Simulation summary

Zr12Co6Sb in Im-3, no. 204 by r2SCAN meta-GGA -> nearest-neighbour bond length d(Zr–Co) 2.38 Å, nearest-neighbour bond length d(Zr–Sb) 3.21 Å
C12H10N4O2 in P21/c by r2SCAN+rVV10 -> nearest-neighbour bond length d(H–N) 1.03 Å, nearest-neighbour bond length d(C–H) 1.08 Å, nearest-neighbour bond length d(C–O) 1.23 Å, nearest-neighbour bond length d(C–N) 1.33 Å